Calculated properties

Crystal & Space group & Functional & Result \\
\hline
VI$_2$ & P$\bar{3}$m1 & PBE+D3 & unit-cell volume 90.39 Å³; number of atoms in the cell 3 \\
CrIr & Pmma & r2SCAN & unit-cell volume (Z = 2) 53.80 Å³; volume per atom 13.45 Å³ \\
WRe$_7$ & Pmmm & PET-OMat-S (machine-learned potential) & unit-cell volume (Z = 1) 122.1 Å³ \\
Pb3Zn3S2Se4 & P4mm & r2SCAN & unit-cell volume 293.3 Å³; number of formula units Z 1 \\